DFT results

According to r²SCAN, monoclinic Ti₂Ir₂BiSb (Pm, no. 6) has a mean electron mass of 0.82 electron masses.